Calculated properties

With r2SCAN, we obtain for TiMoAl₆ in Cmmm, No. 65 a net magnetic moment per formula unit of 0.00 μB.
With PBEsol+SOC, we obtain for CsVS₂ in C2/c, No. 15 a net magnetic moment per formula unit of 0.47 μB.
With r2SCAN, we obtain for Sc₅Ga₃ in C2/m, No. 12 a net magnetic moment per formula unit of 0.29 μB.
With r2SCAN+rVV10, we obtain for Tl₂SeCl₄ in P4/mmm, No. 123 a net magnetic moment per formula unit of 0.00 μB.
With vdW-DF, we obtain for HfVO₄ in P2₁/c, No. 14 a net magnetic moment per formula unit of 1.00 μB.
With r2SCAN, we obtain for sodium hexafluorohafnate in P3̄1m, No. 162 a net magnetic moment per formula unit of 0.00 μB.
With r2SCAN, we obtain for PtCrRhO6 in P-31c a net magnetic moment per formula unit of 1.00 μB.
Calculations on Mg2Au3TaO6 in C2/m with r2SCAN yield a net magnetic moment per formula unit of 0.00 μB.
Calculations on gadolinium scandate in P6₃cm, No. 185 with r2SCAN (remark: the magnetic order is undecided) yield a net magnetic moment per formula unit of 2.33 μB.
Calculations on KGeI3 in R3c with r2SCAN+rVV10 yield a net magnetic moment per formula unit of 0.00 μB.
Calculations on Y₁₃Co₆ in Im3̄, No. 204 with r2SCAN yield a net magnetic moment per formula unit of 2.36 μB.
Calculations on YCoGeH2 in P63/mmc with r2SCAN+rVV10 (remark: the magnetic order is undecided) yield a net magnetic moment per formula unit of 0.3 μB.
With LDA, we obtain for Ba₂LaRuO₆ in C2/m, No. 12 (remark: other calculations of this phase find no net moment) a net magnetic moment per formula unit of 2.94 μB.
Calculations on AgCr4NiSe8 in F-43m with r2SCAN (remark: doubtful: the run may have ended in a false, metastable or unconverged electronic or spin state; another spin order may be lower) yield a net magnetic moment per formula unit of 12.77 μB.
Calculations on bismuth manganese oxynitrate in P312, No. 149 with r2SCAN+U+rVV10 yield a net magnetic moment per formula unit of 0.00 μB.
Calculations on Ti12Mo4N15 in I4/mmm with r2SCAN yield a net magnetic moment per formula unit of 0.00 μB.
With r2SCAN, we obtain for HfMnRhPt in I4̄m2, No. 119 a net magnetic moment per formula unit of 4.8 μB.
With r2SCAN, we obtain for Na₂Pt₃Sb in R3̄m, No. 166 a net magnetic moment per formula unit of 0.00 μB.
With HSEsol, we obtain for AuSi₂As₂P in Cmc2₁, No. 36 a net magnetic moment per formula unit of 0.00 μB.
With PBEsol+SOC, we obtain for TiAu₂Zn in P4/mmm, No. 123 a net magnetic moment per formula unit of 0.87 μB.
Calculations on Y₂ZnGeO₆ in Pna2₁, No. 33 with r2SCAN yield a net magnetic moment per formula unit of 0.00 μB.
With PBEsol+U, we obtain for Pu₂O₂ICl in P4mm, No. 99 (remark: another spin order may be lower) a net magnetic moment per formula unit of 10.00 μB.
Calculations on Ag₆Mo₁₀O₃₃ in P1̄, No. 2 with r2SCAN yield a net magnetic moment per formula unit of 0.00 μB.
With optB86b-vdW, we obtain for Sc₂Ti in P6/mmm, No. 191 a net magnetic moment per formula unit of 0.00 μB.
With r2SCAN, we obtain for Ti₅Tc₃ in P4/mmm, No. 123 (remark: the magnetic order is undecided) a net magnetic moment per formula unit of 2.27 μB.
Calculations on lithium gallate in P3̄m1, No. 164 with r2SCAN+rVV10 yield a net magnetic moment per formula unit of 0.00 μB.
With r2SCAN+U, we obtain for NiCoO₂ in R3̄m, No. 166 a net magnetic moment per formula unit of 1.0 μB.
Calculations on PbDyBiS₄ in Pnma, No. 62 with r2SCAN (remark: 4f moments left out) yield a net magnetic moment per formula unit of 0.00 μB.
With r2SCAN+U, we obtain for K₁₃Fe₄O₁₇ in I4, No. 79 a net magnetic moment per formula unit of 11.00 μB.
Calculations on CaHg₂ZnTe₄ in I4̄2m, No. 121 with r2SCAN+rVV10 yield a net magnetic moment per formula unit of 0.00 μB.
Calculations on Ni₃Pd₁₃Te₂ in C2/m, No. 12 with PBEsol (remark: the magnetic order is undecided) yield a net magnetic moment per formula unit of 0.00 μB.
With r2SCAN, we obtain for RbNa₂(O₂)₂ in P1, No. 1 a net magnetic moment per formula unit of 1.00 μB.